compound	symmetry	system	method	remark	result	measured
amorphous Ti10Te90 oxide	-	-	r2SCAN+rVV10	a learned potential made the glass	Cahill-Pohl minimum thermal conductivity at 300 K 0.57 W/(m·K); high-temperature amorphous limit of thermal conductivity (Cahill–Pohl) 0.60 W/(m·K); longitudinal acoustic (LA) sound velocity vLA 3.16 km s⁻¹; transverse speed of sound 1.80 km s⁻¹	-
cristobalite-type PON	I212121, no. 24	-	r²SCAN	-	conduction-band Fröhlich electron–phonon coupling constant 1.54; polaron binding energy E_pol (electron) 187 meV; m*_pol (electron) 1.0 mₑ; hole Fröhlich parameter αh 2.68; polaron binding energy Ep (holes) 329 meV; m* (hole polaron) 3.8 mₑ	-
F6 Hg1 Mg1 Rb2	Fm-3m, no. 225	-	r²SCAN	-	elastic shear modulus 26.3 GPa; Young's modulus (Y) 69.9 GPa; ν 0.33; mass density 5.40 g/cm3; bulk modulus of elasticity 67.9 GPa; universal anisotropy index A^U 0.14	-
Mn1 O6 Sr1 W1	P312, no. 149	-	HSE	-	compression modulus 110 GPa	-
B2 HfCo	Pm-3m	neutral Co vacancy, Co-rich	r²SCAN	-	formation energy E_f 1.9 eV	-
Fe3 Rh1	Fm-3m, no. 225	double counting: fixed, bands: r2scan, kelvin: 600	r2SCAN+DMFT at 600 K with a fixed double counting, paramagnetic	-	PM-state E_gap (DMFT) 0.0 eV; largest long-lived local moment along one axis in paramagnetic DMFT 2.44 Bohr magnetons; largest single-axis instantaneous local moment from dynamical mean-field theory 2.70 Bohr magnetons	-
Al7 Ca6 Ir5	P63/mcm, no. 193	-	r²SCAN	-	ε1 at 633 nm 0.42; imaginary permittivity ε″ at 633 nm 16	-
P1 Sc4 Se3	I4/mmm, no. 139	-	r²SCAN	-	spectral position of the reflectivity minimum 550 nm; reflectance at the local minimum of the reflection spectrum 12 %	-
O9 P3 Tl1 Zn1	Pbcm, no. 57	-	r²SCAN	-	electron band mass 1.00 mₑ	-
Cu6 Ni1 Pd2	C2/m, no. 12	-	r²SCAN	-	elastic modulus c46 -0.4 GPa	-
Ti2TaNbBi2	P21/m	2 + 2 superlattice	MS-PBEl	doubtful: the average over energy may be far from the value at the Fermi level itself, and can even change the other way	DOS within ~0.4 eV of EF 0.687 states/eV per atom	-
Bi1 In4 Ni1	P4/mmm, no. 123	-	BEEF-vdW	-	E_form 0.0 eV/atom	-
C24H24N2O12	P-1, no. 2	-	r2SCAN+rVV10	-	E_form -0.4 eV/atom	-
Cu1 K1 S3 Zr1 (001)	Cmcm, no. 63	-	r²SCAN	-	surface energy per unit area 0.5 J m⁻²	-
usovite (Ba2CaMgAl2F14)	-	at T = 300 K	r²SCAN	-	lattice thermal conductivity κL in the a direction 1.4 W/(m·K); κL,b 1.8 W/(m·K); κph ∥ c 1.4 W/(m·K)	-
In3 La1 S6	P21/m, no. 11	-	HSE	-	calculated band gap 1.9 eV	-
O2 V1	Fm-3m, no. 225	-	r²SCAN	-	a 4.718 Å; mass density 5.245 g/cm3; avg. NN distance rNN 2.043 Å; closest interatomic contact involving vanadium 2.043 Å	O2 V1 (monoclinic, P21/c): density = 4.65 g/cm³ (X-ray density)
Hf2Zr3N4	C2/m	(103) surface	r²SCAN	-	surface energy per unit area 1.7 J m⁻²	-
Cl4 Cs2 I2 V1	Immm, no. 71	-	r2SCAN+U+rVV10	-	EFG Vzz (Cl) 10.4 ×10²¹ V/m²; Cl quadrupolar asymmetry parameter ηQ 0.20; Cl NQCC (absolute value) 20.6 MHz; highest zero-field quadrupole resonance frequency of the Cl nuclei 10.4 MHz	-
Cu5Zn7	C2/m	-	r²SCAN	-	average QTAIM atomic volume of Cu 12.7 Å3; average QTAIM atomic volume of Zn 12.7 Å3	-
amorphous Si51P26Y23 oxide	-	-	r2SCAN+rVV10	a learned potential made the glass; this method failed its lab check; its conductivities tend to be low	Allen–Feldman thermal conductivity κAF at 300 K 0.689 W/(m·K); thermal diffusivity D at T = 300 K 0.369 mm²/s	-
Co1 Na2 Se2	Ibam, no. 72	magnetic configuration: parallel	r²SCAN	doubtful: the cell isn't fully relaxed	DOS within ~0.4 eV of EF 0.437 states/eV per atom; spin polarization ratio near the Fermi energy -95.12 %; maximum local spin moment 2.295 Bohr magnetons	-
Ag2 Ga1 In1 Te4	I-4, no. 82	indium-on-silver antisite (InAg), 2a (0, 0, 0), allowed μi giving the lowest defect ΔHf	r2SCAN+rVV10 with HSE06 band edges	-	ΔHf (EF = E_VBM + Eg/2) 0.89 eV	-
a-O-Hf-Si (16.7 at.% Hf and 16.7 at.% Si, balance O)	-	substitutional sulfur on the oxygen site (SO), averaged over sites	HSE	this method missed its lab check; a learned potential made the glass; only 2 of 6 sites gave a value	vertical (Franck–Condon) +1 → +2 transition level above the VBM -0.51 eV; energy separation from the vertical +1 → +2 level up to the conduction band edge 6.39 eV	-